Simulation summary

r2SCAN gives NaAlAsH (P6_3mc) a unit-cell volume of 148.7 Å³, a number of formula units Z of 2 and a volume per atom of 18.58 Å³.
r2SCAN gives ScAu4Si2 (Cmmm) a cell volume V (Z = 2) of 246.7 Å³ and a volume per atom of 17.62 Å³.